Computed values

| crystal | space group | functional | result |
|---|---|---|---|
| RbGaPaCl$_6$ | P$\bar{3}$1c | r²SCAN+rVV10 | unit cell volume (18 atoms) 585.5 Å³ |
| LiPbSb | P4/nmm | r²SCAN+rVV10 | unit cell volume 152.9 Å³; number of atoms in the cell 6 |
| Ti$_2$MoC$_2$N | Imm2 | TM | volume of the unit cell 119.4 Å³; number of atoms in the cell 12 |
| Rh$_5$Cd | P4/mmm | HSE06 | cell volume (Z = 1) 86.32 Å³ |
| C$_{26}$H$_{20}$Mn$_2$N$_4$O$_{12}$P$_2$ | P$\bar{1}$ | r²SCAN+rVV10 | unit cell volume 672.5 Å³; number of atoms in the cell 66 |
| K$_2$MgP$_2$S$_6$ | P2$_1$/c | r²SCAN+rVV10 | cell volume 552.0 Å³; number of atoms in the cell 22; volume per atom 25.09 Å³ |
| NaSiBS$_4$ | I$\bar{4}$ | r2SCAN | conventional cell volume (Z = 2) 270.6 Å³ |
| ScAlN2 | Imma | PBEsol | unit cell volume 314.6 Å³; number of atoms in the cell 32 |